[r²SCAN+rVV10, harmonic, at constant volume] BiPtTe (P213): r²SCAN-calculated harmonic lattice heat capacity Cv at 298 K = 73.2 J/(mol K)
[r²SCAN+U+rVV10] nickel(IV) oxide (NiO2) (P63mc): constant-volume heat capacity at 50 K = 3.3 J/(mol K), constant-volume heat capacity at 100 K = 10.5 J/(mol K), constant-volume heat capacity at 200 K = 31.8 J/(mol K), constant-volume heat capacity at 298 K = 48.0 J/(mol K), constant-volume heat capacity at 600 K = 66.3 J/(mol K), constant-volume heat capacity at 1000 K = 71.7 J/(mol K)
[r²SCAN+DMFT at 600 K with a fixed double counting] FeB3 (C2/m): relative DMFT spectral weight of the magnetic ions at the poorer gap edge (taken as 0 for no gap or a gap set by a wide band) = 0.00 %, electronic heat capacity coefficient by DMFT = 10.4 mJ/(mol K²)
[PBEsol+DMFT] CrHf2Si2 (P4/mbm): linear specific heat coefficient γ = 7.430 mJ/(mol K²)
[r²SCAN+rVV10] CdCs2Te2 (Ibam): 50 K vibrational entropy = 72.5 J/(mol K), 100 K vibrational entropy = 143.0 J/(mol K), 200 K vibrational entropy = 224.5 J/(mol K), 298 K vibrational entropy = 273.0 J/(mol K), 600 K vibrational entropy = 360.0 J/(mol K), 1000 K vibrational entropy = 423.5 J/(mol K)
[r2SCAN] ScW3B4 (Pmm2): energy above the convex hull = 66 meV per atom, atomisation energy per atom = 7.10 eV atom⁻¹, electronic DOS g(EF) = 0.21 per eV per atom, band-structure Sommerfeld coefficient γ_band = 4.00 mJ/(mol K²), volumetric mass density = 12.33 g/cc, formation energy E_f calculated with spin–orbit coupling (SOC) = -0.496 eV atom⁻¹
[r2SCAN] CuPdFe (C2/m): energy above the convex hull = 73 meV per atom, atomisation energy per atom = 4.26 eV atom⁻¹, electronic DOS g(EF) = 0.47 per eV per atom, band-structure Sommerfeld coefficient γ_band = 3.30 mJ/(mol K²), volumetric mass density = 9.64 g/cc
[r2SCAN] CoFeMg2Ge2 (Ibam): energy above the convex hull = 80 meV per atom, atomisation energy per atom = 3.60 eV atom⁻¹, electronic DOS g(EF) = 0.26 per eV per atom, band-structure Sommerfeld coefficient γ_band = 3.60 mJ/(mol K²), volumetric mass density = 5.35 g/cc